Computed values

formula & space group & lab value & theory & result \\
\hline
barium vanadium trisulfide & P4/mmm & BaVS3 (hexagonal, P63/mmc): density 4.28 g/cm³ (X-ray diffraction) & r²SCAN & theoretical density 4.41 g/cm³; atomisation energy per atom 4.63 eV atom⁻¹; electronic density of states at the Fermi level N(E_F) 0.60 per eV per atom \\
ordered W₀.₅Mo₀.₅O₃ & R3 & - & r²SCAN & theoretical density 5.79 g/cm³; energy relative to the most stable decomposition products 19 meV/atom; atomisation energy per atom 6.00 eV atom⁻¹ \\
Rb3SiTe4 & Cmcm & - & r²SCAN+rVV10 & theoretical density 3.90 g/cm³; atomisation energy per atom 2.93 eV atom⁻¹; electronic density of states at the Fermi level N(E_F) 0.79 per eV per atom \\
Tl₃GaF₆ (thallium gallium fluoride) & R3̄ & - & r²SCAN+rVV10 & theoretical density 7.64 g/cm³; atomisation energy per atom 3.92 eV atom⁻¹ \\
Ba₂LaBiO₆ (barium lanthanum bismuth oxide) & C2/m & - & r²SCAN & theoretical density 7.00 g/cm³; energy relative to the most stable decomposition products -85 meV/atom \\
TbNi₂Sb₂ (terbium nickel antimonide) & I4/mmm & - & r²SCAN & theoretical density 8.89 g/cm³; energy relative to the most stable decomposition products 148 meV/atom; electronic density of states at the Fermi level N(E_F) 0.34 per eV per atom \\
BaMoRe₂As₃ (barium molybdenum rhenium arsenide) & Pm & - & PBE & theoretical density 8.71 g/cm³; energy relative to the most stable decomposition products -42 meV/atom; atomisation energy per atom 5.16 eV atom⁻¹; electronic density of states at the Fermi level N(E_F) 0.10 per eV per atom \\
TaNTe & Pmmn & - & r²SCAN+rVV10 & theoretical density 8.44 g/cm³; energy relative to the most stable decomposition products 105 meV/atom; atomisation energy per atom 6.06 eV atom⁻¹; electronic density of states at the Fermi level N(E_F) 0.15 per eV per atom \\